First-principles data

When Y2Te5O13 (space group P-1) is calculated with HSE06 hybrid DFT, the calculated Eg (monolayer) is 4.37 eV.
We ran r2SCAN meta-GGA on orthorhombic ordered Cu3Ga0.5Al0.5 (space group #25) and found that its imaginary part of the dielectric constant due to interband transitions at 0.5 eV is 40, its imaginary part of the dielectric constant due to interband transitions at 0.75 eV is 30, its imaginary part of the dielectric constant due to interband transitions at 1 eV is 24, its imaginary part of the dielectric constant due to interband transitions at 1.25 eV is 12, its imaginary part of the dielectric constant due to interband transitions at 1.5 eV is 7.1 and its imaginary part of the dielectric constant due to interband transitions at 2 eV is 4.0.
We ran r2SCAN meta-GGA on orthorhombic zinc tungsten oxide Zn2WO4 (space group #44) and found that its K0 is 182 GPa.
When rhombohedral tantalum carbide Ta3C2 (space group #167) is calculated with r2SCAN meta-GGA, the D(E) averaged from about 0.2 eV below to about 0.2 eV above EF is 0.449 states/eV per atom.
We ran r2SCAN meta-GGA on trigonal Ca3Ga3SbSi2O14 (space group #150) and found that its vibrational free energy at 50 K is 76 meV per atom, its vibrational free energy at 100 K is 75 meV per atom, its vibrational free energy at 200 K is 66 meV per atom, its vibrational free energy at 298 K is 50 meV per atom, its vibrational free energy at 600 K is -33 meV per atom and its vibrational free energy at 1000 K is -196 meV per atom.
When orthorhombic Mn3Co intermetallic (space group #59) is calculated with r2SCAN meta-GGA, the formation enthalpy is 0.4 eV atom⁻¹.
We ran DFT-LDA on cubic B4AsP3 (space group #215) and found that its formation enthalpy is -0.3 eV atom⁻¹.
When orthorhombic ZnMoTeO6 (space group #18) is calculated with r2SCAN+rVV10, the exfoliation energy normalised by in-plane area is 33.1 meV/Å², the E_exfoliation is 48 meV per atom and the ionization potential (IP) of the isolated layer is 8.14 eV.
We ran r2SCAN+rVV10 on a Sr3Ti2O7(001) (I4/mmm)/BN(100) (F-43m) junction and found that its separation work is 1.97 J/m², its shortest interfacial contact distance is 1.40 Å and its interface dipole is -3.72 eV.
We ran r2SCAN meta-GGA on monoclinic indium germanide InGe2 (space group #12) and found that its lowest Γ-point phonon frequency excluding acoustic modes (imaginary reported as negative) is 17.83 cm^-1.
When orthorhombic Ba4B2ON4 (space group #64) is calculated with HSE06 hybrid DFT, the calculated E_gap is 4.0 eV.
We ran r2SCAN meta-GGA on orthorhombic bismuth gallium oxide BiGaO3 (space group #26) and found that its formation enthalpy is -1.7 eV atom⁻¹.
When orthorhombic ruthenium silicide Ru5Si3 (space group #55) is calculated with r2SCAN meta-GGA, the mean on-site interatomic force constant (IFC) for Ru is 233 N/m and the mean on-site interatomic force constant (IFC) for Si is 158 N/m.
When YIn3Se6 (space group R3) is calculated with r2SCAN meta-GGA, the K0 is 65 GPa.
When a Va_O center in calcite-type ScBO3 is calculated with HSE06 hybrid DFT (remark: further charges may be stable), the (0/2+) transition level above the valence band is 3.67 eV, the (0/2+) transition level below the conduction band is 2.63 eV, the (-/0) acceptor level above the valence band is 5.92 eV, the (-/0) acceptor level below the conduction band is 0.38 eV, the (2-/-) double acceptor level above the valence band is 6.17 eV and the (2-/-) double acceptor level below the conduction band is 0.13 eV.
When the (101) facet of tetragonal Nb2ZnAl5 intermetallic (space group #123) is calculated with r2SCAN meta-GGA, the surface energy per unit area is 2.0 J/m².